DFT results

Formula, Symmetry, System, Theory, Result
V3Ge0.75Al0.25, #223, random mixed crystal, r2SCAN meta-GGA, mixing energy 1.6 meV atom⁻¹; regular solution parameter Ω 0.035 eV per shared site; total spin moment per atom 0.00 μB per atom; density ρ 6.57 g/cm3; (V − V_Vegard)/V_Vegard 0.2 %
W0.238Mo0.762S2, #194, random mixed crystal, r²SCAN+rVV10, mixing energy -1.1 meV atom⁻¹; regular solution parameter Ω -0.019 eV per shared site; density ρ 5.54 g/cm3; (V − V_Vegard)/V_Vegard 0.0 %
Cr3Ge0.5Ir0.5, #223, random mixed crystal, r2SCAN meta-GGA, mixing energy -13.4 meV atom⁻¹; regular solution parameter Ω -0.215 eV per shared site; total spin moment per atom 0.00 μB per atom; density ρ 8.90 g/cm3; (V − V_Vegard)/V_Vegard 3.9 %
Ca0.4Sr0.6Ni4O8, R-3m, random alloy, r²SCAN+U, mixing energy 3.1 meV atom⁻¹; regular solution parameter Ω 0.168 eV per shared site; total spin moment per atom 0.00 μB per atom; density ρ 4.43 g/cm3; (V − V_Vegard)/V_Vegard 0.1 %